Simulation summary

Crystal; Symmetry; Theory; Result
C12H24N3O12Sm; #146; r²SCAN+rVV10; "mean N Bader volume 13.1 Å³; mean H Bader volume 4.5 Å³; mean Sm Bader volume 14.6 Å³; mean C Bader volume 7.0 Å³; mean O Bader volume 16.0 Å³"
CeKCsF6; #163; DFT (r2SCAN); "mean Cs Bader volume 38.3 Å³; mean K Bader volume 20.2 Å³; mean Ce Bader volume 16.0 Å³; mean F Bader volume 18.9 Å³"